Simulation summary

crystal  space group  functional  result
Sn$_{5}$AuSe$_{4}$  I4/mmm  r²SCAN+rVV10  energy above hull 57 meV/atom; cohesive energy 3.55 eV/atom; states at Fermi level 0.21 per eV per atom; unenhanced Sommerfeld coefficient 5.0 mJ/(mol K²); density 7.17 g/cm³; formation energy with spin-orbit coupling -0.345 eV/atom
Y$_{6}$Sb$_{5}$Te  C2/m  r²SCAN+rVV10  energy above hull 0.0 meV/atom; cohesive energy 5.01 eV/atom; states at Fermi level 0.19 per eV per atom; unenhanced Sommerfeld coefficient 5.4 mJ/(mol K²); density 5.96 g/cm³; formation energy with spin-orbit coupling -1.469 eV/atom
ThNi  Pnma  r2SCAN meta-GGA  energy above hull 0.0 meV/atom; cohesive energy 5.68 eV/atom; states at Fermi level 0.80 per eV per atom; unenhanced Sommerfeld coefficient 3.76 mJ/(mol K²); density 11.27 g/cm³; formation energy with spin-orbit coupling -0.416 eV/atom
ZnRuLa$_{4}$  F$\bar{4}$3m  r2SCAN meta-GGA  energy above hull 22 meV/atom; cohesive energy 4.19 eV/atom; states at Fermi level 1.00 per eV per atom; unenhanced Sommerfeld coefficient 14.22 mJ/(mol K²); density 6.97 g/cm³